Q: What does r²SCAN give for tetragonal Mn3Ta2Hf (P4/mmm, tetragonal)?
A: The magnetic moment per atom is 0.08 μB per atom.

Q: What does r²SCAN give for triclinic Ta3Ti4Al3Ca10Si10O50 (P-1, triclinic)?
A: The distance to the convex hull is 3 meV/atom, the crystal binding energy relative to isolated atoms is 6.58 eV atom⁻¹, the volumetric mass density is 4.16 g/cm³, the formation energy E_f calculated with spin–orbit coupling (SOC) is -3.294 eV atom⁻¹ and the cohesive energy with SOC is 6.56 eV atom⁻¹.

Q: What does r²SCAN give for hexagonal Pb3Pt2PdLa3 (P-62m, hexagonal)?
A: The DOS at EF with SOC is 0.41 per eV per atom.

Task: estimate the PBE0 result for the vacancy-fluorine pair (V_{Hf}–F_{O}) in tetragonal hafnium silicate (I4_1/amd, tetragonal) (remark: v_Hf(-4) may not be converged).
Answer: pair binding energy for F_{O}^+1 + V_{Hf}^-4 → (F_{O}-V_{Hf})^-3 (> 0 is attractive) 2.51 eV